DFT results

Zn2PN3 (Cmc21)
functional: r²SCAN, without spin-orbit coupling, at 300 K
electron effective mass for density of states calculations: 0.33 mₑ
m*_DOS,h: 1.58 mₑ